Computed values

K₂Pt₃US₆ in No. 69
functional: r2SCAN meta-GGA
average volume per atom: 24.4 Å3/atom

Fe2PtCu in Pmmn
functional: r2SCAN meta-GGA
magnetization M: 1.59 μB per atom

C₁₂H₁₀N₂O₇S₂Zn₂ in No. 2
functional: HSE06 hybrid DFT
calculated direct band gap: 3.33 eV
calculated SOC-corrected band gap: 3.33 eV

Sr₃LaAgMn₂O₉ in No. 9
functional: r2SCAN+U
average volume per atom: 13.3 Å3/atom

LaMgPd₄Sb₂ in No. 166
functional: r2SCAN meta-GGA
Vzz(La): -2.99 ×10²¹ V/m²
η of the EFG at La: 0.00
magnitude of the La quadrupole coupling constant: 14.9 MHz
max. NQR freq. (La): 3.19 MHz
Vzz(Mg): 0.20 ×10²¹ V/m²
η of the EFG at Mg: 0.00

MnCu₆Zn₅ in No. 71
functional: r2SCAN meta-GGA
manganese 3d density of states at the Fermi energy per eV per manganese atom: 0.41
copper 3d density of states at the Fermi energy per eV per copper atom: 0.066
zinc 3d density of states at the Fermi energy per eV per zinc atom: 0.007

K₃InNb₂O₈ in No. 164
functional: DFT (PBEsol)
electron band mass: 0.99 m₀

Mg(H2PO2)2·6H2O in P42/nmc
functional: r2SCAN+rVV10
mass density: 1.65 g/cc
measured: Mg(H2PO2)2(H2O)6 (phase not stated): density 1.59 g/cm³ (285.65 K)

BaSrO4 in C2/m
functional: DFT (PBEsol)
static k value: 15.9

Fe₅Co in No. 2
functional: r2SCAN meta-GGA
mass density: 8.11 g/cc

TiMnCoSn in F-43m
functional: r2SCAN meta-GGA
Ti-projected mean phonon frequency: 182 1/cm
Mn-projected mean phonon frequency: 181 1/cm
Co-projected mean phonon frequency: 132 1/cm
Sn-projected mean phonon frequency: 138 1/cm

Y₂PI₂ in No. 164
functional: r2SCAN+rVV10
interband ε2 at 3 eV: 4.0
interband ε2 at 5 eV: 5.3

TlPdTc₂O₈ in No. 2
functional: HSE06 hybrid DFT
calculated direct band gap: 1.36 eV

NbVMn₂ in No. 51
functional: r2SCAN meta-GGA
site-resolved magnetic moment (Nb): -0.84 μB
site-resolved magnetic moment (V): -2.03 μB

LaYIn₂ in No. 123
functional: r2SCAN meta-GGA
σ_abs/V for a small spherical nanoparticle in water at λ = 400–700 nm: 16 μm²/μm³
σ_abs/V for a small spherical nanoparticle in water at λ = 700–1350 nm: 3.8 μm²/μm³

Li₂CeNdSe₄ in No. 10
functional: r2SCAN+rVV10 shifted to the HSE06 gap
refractive index along a* (λ = 589 nm): 2.38
refractive index nb at 589 nm: 2.49
RI at 589 nm (along c): 2.49

magnesium tantalate in No. 31, T = 300 K
functional: r2SCAN meta-GGA
cubic-to-harmonic force ratio in percent at classical thermal displacements: 13
4ph percentage of the scattering rate of heat-carrying modes: 6
100 × κC/(κP + κC): 10

lutetium monosulfide (100) on chromium monoboride (111)
functional: r2SCAN+rVV10
work of separation per unit area: 2.46 J m⁻²
shortest nearest-neighbor distance across the interface: 2.44 Å
ΔΦ (film relative to the substrate): -2.64 eV

Fd-3m TiW(110) [bcc (110)] on Cmce BaSiN2(010)
functional: r2SCAN+rVV10
remark: this method failed a lab check: work of separation
work of separation per unit area: 0.69 J m⁻²

ordered Sn₀.₄Ge₀.₂Si₀.₄ in No. 12, indium-on-germanium substitution, 1 out of 6
functional: SOGGA11
calculated energy separation between the highest filled and lowest empty states: 0.000 eV

Pt5Ga in Cmmm
functional: r2SCAN meta-GGA
ρλ product along the least favorable axis: 13.7 ×10⁻¹⁶ Ω m²

HfNbFe in No. 74, using the TaNbFe cell parameters
functional: r2SCAN meta-GGA
remark: without LO-TO splitting
ω_max(Γ): 352 1/cm

ordered Ga₀.₅Al₀.₅P₀.₇₅As₀.₂₅ in No. 156
functional: HISS+SOC
calculated smallest direct gap: 2.538 eV

C10H9BrN4S in P-1
functional: r2SCAN+rVV10
energy above the hull (EAH): 307 meV per atom
cohesive energy: 4.82 eV per atom
mass density: 1.81 g/cc